compound, space group, case, functional, result
Be5Te3Se2, "I-4m2, No. 119", "N atom occupying a Te lattice site (N_Te), 2c site (0, 0.5, 0.25), most favorable growth conditions for this defect", r2SCAN with HSE06 band edges, "formation energy (charge 0, Fermi level at VBM) 2.56 eV; formation energy (charge -1, Fermi level at VBM) 2.67 eV"
LaYTe3, "Cmcm, No. 63", "I atom occupying a Te lattice site (I_Te), 4c site (0, 0.91, 0.25), most favorable growth conditions for this defect", r2SCAN+rVV10 with HSE06 band edges, "formation energy (charge +1, Fermi level at VBM) -0.53 eV; formation energy (charge 0, Fermi level at VBM) 0.02 eV"